First-principles data

formula; space group; method; result
Sn₂InAgBa; I-4m2; r2SCAN meta-GGA; ρλ product along the least favorable axis 51.4 ×10⁻¹⁶ Ω m²
CuRhFe₂; Cmmm; r2SCAN meta-GGA; "ρλ product along the least favorable axis 10.1 ×10⁻¹⁶ Ω m²; charge-current spin polarization Pj 40 %"
CoY₂Ge₂; C2/m; r2SCAN meta-GGA; "ρλ product along the least favorable axis 58.5 ×10⁻¹⁶ Ω m²; charge-current spin polarization Pj 23 %"
Ti₆RhN₄; Cmcm; r2SCAN meta-GGA; ρλ product along the least favorable axis 20.8 ×10⁻¹⁶ Ω m²
CuIn3; P21/m; r2SCAN meta-GGA; ρλ product along the least favorable axis 11.9 ×10⁻¹⁶ Ω m²
SnPtCuS₄; Imma; r2SCAN meta-GGA; ρλ product along the least favorable axis 34.6 ×10⁻¹⁶ Ω m²
Pt₃SrSi; C2/m; r2SCAN meta-GGA; ρλ product along the least favorable axis 24.7 ×10⁻¹⁶ Ω m²
Sc₆Ge₂Te₃Se; C2/m; r2SCAN meta-GGA; ρλ product along the least favorable axis 35.7 ×10⁻¹⁶ Ω m²
Y3IrIn3Si2; P-62m; r2SCAN meta-GGA; ρλ product along the least favorable axis 41.5 ×10⁻¹⁶ Ω m²
Y4P3S; I4/mmm; r2SCAN meta-GGA; ρλ product along the least favorable axis 29.3 ×10⁻¹⁶ Ω m²
Al₅Ru₄Co; P4/mmm; r2SCAN meta-GGA; ρλ product along the least favorable axis 13.5 ×10⁻¹⁶ Ω m²
IrPdGa2; P4/mmm; r2SCAN meta-GGA; ρλ product along the least favorable axis 14.0 ×10⁻¹⁶ Ω m²
Sc₃Si₂; P4/mbm; r2SCAN meta-GGA; "ρλ product along the least favorable axis 26.2 ×10⁻¹⁶ Ω m²; charge-current spin polarization Pj 27 %"
Bi₂Ni₃S₂; R-3m; r2SCAN meta-GGA; ρλ product along the least favorable axis 14.6 ×10⁻¹⁶ Ω m²
Au₈CaSb₃; P1; r2SCAN meta-GGA; ρλ product along the least favorable axis 29.1 ×10⁻¹⁶ Ω m²
Zn₃Sc₄Si; R-3m; r2SCAN meta-GGA; ρλ product along the least favorable axis 20.0 ×10⁻¹⁶ Ω m²
La2Ni4AuGe3; P-4m2; r2SCAN meta-GGA; ρλ product along the least favorable axis 26.4 ×10⁻¹⁶ Ω m²
Sn₇Zr₁₀; P-31m; r2SCAN meta-GGA; ρλ product along the least favorable axis 49.1 ×10⁻¹⁶ Ω m²
ZnPt₉La₂; Cmmm; r2SCAN meta-GGA; ρλ product along the least favorable axis 21.8 ×10⁻¹⁶ Ω m²
Zn₄Rh₂GeSi; P-6m2; r2SCAN meta-GGA; ρλ product along the least favorable axis 85.4 ×10⁻¹⁶ Ω m²
MnCu₄S₄; I-42m; r2SCAN meta-GGA; "ρλ product along the least favorable axis 35.0 ×10⁻¹⁶ Ω m²; charge-current spin polarization Pj 100 %"
FeV₃N; Cmcm; r2SCAN meta-GGA; ρλ product along the least favorable axis 21.7 ×10⁻¹⁶ Ω m²
ZnCrTa; R-3m; r2SCAN meta-GGA; "ρλ product along the least favorable axis 35.5 ×10⁻¹⁶ Ω m²; charge-current spin polarization Pj -14 %"
ZrLi₆KO₆; R-3m; r2SCAN meta-GGA; "ρλ product along the least favorable axis 37.5 ×10⁻¹⁶ Ω m²; charge-current spin polarization Pj -100 %"